Computed values

Crystal & Symmetry & Case & Method & Remark & Result \\
\hline
AlNbO$_4$ & C2/m & - & r2SCAN & - & rms displacement of O along the a axis at 298 K 0.083 angstrom; u$_{rms}$(O) along b at 298 K 0.079 angstrom; rms vibrational amplitude of oxygen in the c direction at 298 K 0.076 angstrom \\
hafnon (HfSiO$_4$) & - & V$_{\mathrm{O}}$ & HSE06 & - & (0/2+) charge transition level above the VBM 3.34 eV; (0/2+) charge transition level below the CBM 3.90 eV; (2-/0) charge transition level above the VBM 6.35 eV; (2-/0) charge transition level below the CBM 0.89 eV \\
Pd$_2$Ni$_2$Zn$_3$ & R$\bar{3}$m & - & HSE06 & doubtful: it includes the strain energy of another functional's geometry & ΔH$_f$ -0.4 eV per atom \\
CaLaPd10 & Pmmm & - & r2SCAN & - & ε″ (interband, 0.5 eV) 43; ε″ (interband, 0.75 eV) 34; ε″ (interband, 1 eV) 39; ε″ (interband, 1.25 eV) 40; ε″ (interband, 1.5 eV) 27; ε″ (interband, 2 eV) 20 \\